Calculated properties

r2SCAN gives Mg3ZrCu4 [R-3m] a K0 of 88 GPa.

r2SCAN gives SrCaLaNbO6 [Pc] a K0 of 136 GPa.